{"compound": "C₃₆H₂₀N₁₀O₁₀Pb₂", "space_group": "No. 2", "method": "r2SCAN+rVV10", "hole mass (at 3° from a) [m_e]": 4.6, "hole mass (at 4° from b) [m_e]": 16}
{"compound": "Ca6N2Te3", "space_group": "R-3c", "method": "r2SCAN+rVV10", "highest phonon frequency [cm-1]": 526, "highest longitudinal phonon frequency at gamma [cm-1]": 526, "mean phonon frequency [cm-1]": 197, "Debye temperature of the mean phonon frequency [K]": 378, "widest phonon gap [cm-1]": 15, "zero point energy [meV/atom]": 36.7}